Simulation summary

With LDA, we obtain for intermetallic Ti2Ni4AlGa (#123) (remark: doubtful: it relaxed to a cell whose proportions differ from the given one's by over 8%) a DOS within ~0.2 eV of EF of 0.849 states/eV per atom.

With r2SCAN+U and HSE06, we obtain for MgMnO6Si2 (#15) a strongest infrared line wavenumber of 940 cm⁻¹, a highest infrared intensity among the vibrational modes of 1122 km/mol, a total intensity of the IR-active modes of 7054 km/mol and a max. polar LO freq. of 1131 cm⁻¹.

With r2SCAN+D4, we obtain for mercury sulfide (HgS) (#62) a formation energy per atom of -0.17 eV per atom. As measured, HgS (P3121) has a formation enthalpy of -58.2 kJ/mol (298 K, red form).

With optB88-vdW, we obtain for AgAsO4Sr (#63) (remark: without LO-TO splitting) a highest phonon wavenumber at q = 0 (without LO–TO splitting) of 741 cm⁻¹.

Calculations on TaPtSi (Pnma) with r²SCAN yield a Fermi-level density of states of 0.48 per eV per atom.

Calculations on intermetallic Hf2CuBi (#11) with r²SCAN yield an electric field gradient Vzz at Cu of -5.13 ×10²¹ V/m², an electric field gradient asymmetry η at the copper nucleus of 0.00, an absolute value of the nuclear quadrupole coupling constant of copper of 27.3 MHz, a maximum copper nuclear quadrupole resonance (NQR) frequency of 13.7 MHz, an electric field gradient Vzz at Bi of -10.1 ×10²¹ V/m² and an electric field gradient asymmetry η at the bismuth nucleus of 0.79.

With r²SCAN, we obtain for intermetallic Y2PdGa (#38) a Fermi-level density of states of 0.67 per eV per atom.

With r2SCAN+rVV10, we obtain for thallium lanthanum samarium sulfide (Tl3LaSm2S6) (#12) an electron band mass of 1.10 m_e.

Calculations on intermetallic Ti3Pt4 (#139) (+1.6% axial strain along [100] at fixed cross-section) with PET-MAD-S 1.6 (machine-learned potential) yield a lowest zone-center optical phonon frequency (negative if imaginary) of 54.54 cm⁻¹.

With r2SCAN+U, we obtain for strontium nickel rhodium oxide (Sr2NiRhO6) (#87) a maximum integrated spin magnetization within an atomic sphere of 1.66 Bohr magnetons.

With r2SCAN+rVV10, we obtain for Te(10-10) with a Ta(110) overlayer (remark: this method failed a lab check: work of separation) an interfacial work of separation of 3.10 J m⁻².

Calculations on Cu5Sn2S7 (C2) with r²SCAN yield a Fermi-level density of states of 0.37 per eV per atom.